Computed values

r2SCAN run on Na2Tc3O7 in P-1 finished: atomic volume = 12.3 Å3/atom
r²SCAN with independent particles and HSE06's gap, at long wavelengths run on BaTiO3 in Amm2 finished: independent-particle birefringence Δn in the long-wavelength limit = 0.066, static refractive index in the independent-particle approximation = 2.21; vs expt.: size of the birefringence 0.115 (orthorhombic, single crystal, 273 K, n_a - n_b, orthorhombic axes, a polar), refractive index 2.395 (orthorhombic, at 589 nm, least principal value)
r2SCAN run on ReMgAcO6 in P312 finished: formation energy from the elements = -2.65 eV per atom
PBEsol run on CaPd2Sn in P63/mmc, (10-10) surface, 7.9 Å film finished: DOS within ~0.2 eV of E_F = 0.455 states/eV per atom
RPBE run on yttrium hexaboride in Pm-3m, (111) slab finished: DFT-RPBE adsorption energy E_ad of molecularly adsorbed N2 = -0.12 eV
r²SCAN+rVV10 run on UHg2F6 in P-31m finished: N(E_F) including spin-orbit coupling = 0.29 per eV per atom
r2SCAN run on mercury monoxide in P3221 (remark: signs depend on the cell's orientation) finished: SHG coefficient d11 = -13.4 pm/V
r2SCAN run on CuCr2O4 in I41/amd, (101) surface, ending in half a plane of Cr over Cu finished: workfunction = 3.91 eV
r²SCAN+rVV10 run on LaCuOS(001)/Ba2ZnN2(001) finished: interfacial work of separation = 2.13 J/m2, shortest film–substrate distance = 1.90 Å, interface dipole potential = 2.63 eV
r2SCAN run on Cd2Na2TeO6 in C2/m finished: incompressibility = 68 GPa
r²SCAN+rVV10 with HSE06 band edges run on BeZn3Te4 in P-43m, zinc antisite on the tellurium site, optimal growth conditions for forming the defect finished: defect formation energy at mid-gap = 3.03 eV
r²SCAN+rVV10 run on PbCs6Se4 in P63mc, (11-20) slab finished: surface energy σ = 0.27 J/m2
r2SCAN run on Rh2Ge in Pnma finished: resistivity ρ_a at T = 300 K = 68 μΩ·cm, 300 K resistivity in the b direction = 69 μΩ·cm, ρ_c(300 K) = 49 μΩ·cm
r²SCAN+U+rVV10 run on vacancy-ordered double perovskite cesium hexachlorotungstate(IV) finished: rigidity modulus = 6.8 GPa, Young's modulus E = 17.9 GPa, Poisson ratio (ν) = 0.31, volumetric mass density = 4.14 g/cc, bulk modulus (K) = 15.9 GPa, universal anisotropy factor A_U = 2.0
r2SCAN run on SnRh2LaP in P4/nmm finished: average Bader volume of La = 20.3 Å3, average Bader volume of Rh = 18.9 Å3, average Bader volume of Sn = 20.4 Å3, average Bader volume of P = 16.1 Å3
r²SCAN+D3(BJ) run on PtSn3S8 in R-3m, 2D form, number of layers: 2 finished: cleaving energy = 0.31 J/m2